Calculated properties

crystal & space group & theory & remark & result \\
\hline
Ba₃SeS₂ & Immm & r2SCAN+rVV10 & - & ω_max 242 cm⁻¹; ωLO,max at Γ 242 cm⁻¹; phonon band centre 121 cm⁻¹; Debye temperature from the mean phonon frequency 232 K; maximum phonon gap 0 cm⁻¹; E_ZPE 22.5 meV/atom \\
Hg₂AgPO₄ & Pbam & DFT (r2SCAN) & - & ω_max 1070 cm⁻¹; ωLO,max at Γ 1066 cm⁻¹; phonon band centre 347 cm⁻¹; Debye temperature from the mean phonon frequency 665 K; maximum phonon gap 305 cm⁻¹; E_ZPE 64.5 meV/atom \\
Co₂FeB & Pnma & DFT (r2SCAN) & - & ω_max 633 cm⁻¹; phonon band centre 293 cm⁻¹; Debye temperature from the mean phonon frequency 561 K; maximum phonon gap 124 cm⁻¹; E_ZPE 54.4 meV/atom; constant-volume specific heat capacity at 298 K 0.450 J/g·K \\
InCa₆O₈ & Fm3̄m & DFT (r2SCAN) & may be too low, without LO-TO splitting & ω_max 484 cm⁻¹ \\
Al4VO7 & Cmcm & r2SCAN+U & - & ω_max 956 cm⁻¹; ωLO,max at Γ 956 cm⁻¹; phonon band centre 472 cm⁻¹; Debye temperature from the mean phonon frequency 906 K; maximum phonon gap 0 cm⁻¹; E_ZPE 87.8 meV/atom \\
Pd₂Y₂O₇ & Fd3̄m & DFT (r2SCAN) & - & ω_max 679 cm⁻¹; ωLO,max at Γ 665 cm⁻¹; phonon band centre 376 cm⁻¹; Debye temperature from the mean phonon frequency 722 K; maximum phonon gap 33 cm⁻¹; E_ZPE 70.0 meV/atom \\
Zn₄SeS₃ & P4̄3m & DFT (r2SCAN) & - & ω_max 331 cm⁻¹; ωLO,max at Γ 331 cm⁻¹; phonon band centre 198 cm⁻¹; Debye temperature from the mean phonon frequency 380 K; maximum phonon gap 40 cm⁻¹; E_ZPE 36.8 meV/atom \\
MnZnS₂ & P3m1 & DFT (r2SCAN) & - & ω_max 344 cm⁻¹; phonon band centre 207 cm⁻¹; Debye temperature from the mean phonon frequency 397 K; maximum phonon gap 58 cm⁻¹; E_ZPE 38.5 meV/atom; constant-volume specific heat capacity at 298 K 0.490 J/g·K \\
Zn₄Te₃Se & P4̄3m & r2SCAN+rVV10 & - & ω_max 218 cm⁻¹; ωLO,max at Γ 218 cm⁻¹; phonon band centre 134 cm⁻¹; Debye temperature from the mean phonon frequency 258 K; maximum phonon gap 10 cm⁻¹; E_ZPE 25.0 meV/atom \\
SnBeN₂ & Pna2₁ & DFT (r2SCAN) & - & ω_max 831 cm⁻¹; ωLO,max at Γ 831 cm⁻¹; phonon band centre 473 cm⁻¹; Debye temperature from the mean phonon frequency 908 K; maximum phonon gap 131 cm⁻¹; E_ZPE 88.0 meV/atom \\
AgScZrSe4 & Imma & r2SCAN+rVV10 & - & ω_max 288 cm⁻¹; ωLO,max at Γ 288 cm⁻¹; phonon band centre 144 cm⁻¹; Debye temperature from the mean phonon frequency 277 K; maximum phonon gap 0 cm⁻¹; E_ZPE 26.8 meV/atom \\
Ba5Te4Se & Immm & r2SCAN+rVV10 & - & ω_max 151 cm⁻¹; ωLO,max at Γ 151 cm⁻¹; phonon band centre 84 cm⁻¹; Debye temperature from the mean phonon frequency 162 K; maximum phonon gap 0 cm⁻¹; E_ZPE 15.7 meV/atom \\
Zr2RuPdBi2 & I-42d & DFT (r2SCAN) & - & ω_max 232 cm⁻¹; ωLO,max at Γ 231 cm⁻¹; phonon band centre 142 cm⁻¹; Debye temperature from the mean phonon frequency 273 K; maximum phonon gap 17 cm⁻¹; E_ZPE 26.4 meV/atom \\
Ge2TeS2 & Cc & r2SCAN+rVV10 & - & ω_max 417 cm⁻¹; ωLO,max at Γ 417 cm⁻¹; phonon band centre 176 cm⁻¹; Debye temperature from the mean phonon frequency 337 K; maximum phonon gap 45 cm⁻¹; E_ZPE 32.7 meV/atom \\
Ta₃Bi₂S₆ & P6₃/mcm & DFT (r2SCAN) & - & ω_max 399 cm⁻¹; phonon band centre 221 cm⁻¹; Debye temperature from the mean phonon frequency 424 K; maximum phonon gap 109 cm⁻¹; E_ZPE 41.1 meV/atom; constant-volume specific heat capacity at 298 K 0.212 J/g·K \\
PdMnSr₄O₈ & Cmmm & r2SCAN+U & has imaginary modes; may be too low, without LO-TO splitting & ω_max 771 cm⁻¹ \\
Cu₂CaF₁₁ & I4/mcm & DFT (r2SCAN) & has imaginary modes; may be too low, without LO-TO splitting & ω_max 720 cm⁻¹ \\
LiBa2B5O10 & P21/m & DFT (r2SCAN) & - & ω_max 1498 cm⁻¹; ωLO,max at Γ 1498 cm⁻¹; phonon band centre 581 cm⁻¹; Debye temperature from the mean phonon frequency 1115 K; maximum phonon gap 79 cm⁻¹; E_ZPE 108.1 meV/atom \\
Ru₃Mo & Pmm2 & DFT (r2SCAN) & - & ω_max 267 cm⁻¹; phonon band centre 180 cm⁻¹; Debye temperature from the mean phonon frequency 346 K; maximum phonon gap 0 cm⁻¹; E_ZPE 33.5 meV/atom; constant-volume specific heat capacity at 298 K 0.234 J/g·K \\
Ni20Ga3B6 & Fm-3m & DFT (r2SCAN) & - & ω_max 579 cm⁻¹; phonon band centre 274 cm⁻¹; Debye temperature from the mean phonon frequency 525 K; maximum phonon gap 166 cm⁻¹; E_ZPE 50.9 meV/atom; constant-volume specific heat capacity at 298 K 0.424 J/g·K \\
AuAgK₂Te₂ & P6̄m2 & r2SCAN+rVV10 & may be too low, without LO-TO splitting & ω_max 171 cm⁻¹ \\
PbMnO3 & Pm-3m & r2SCAN+U & has imaginary modes; may be too low, without LO-TO splitting & ω_max 641 cm⁻¹ \\
AuLa₃O₆ & P2/m & DFT (r2SCAN) & - & ω_max 660 cm⁻¹; ωLO,max at Γ 660 cm⁻¹; phonon band centre 282 cm⁻¹; Debye temperature from the mean phonon frequency 541 K; maximum phonon gap 0 cm⁻¹; E_ZPE 52.4 meV/atom \\
Au₃CsS₂ & P3̄m1 & r2SCAN+rVV10 & - & ω_max 339 cm⁻¹; ωLO,max at Γ 338 cm⁻¹; phonon band centre 138 cm⁻¹; Debye temperature from the mean phonon frequency 265 K; maximum phonon gap 192 cm⁻¹; E_ZPE 25.7 meV/atom \\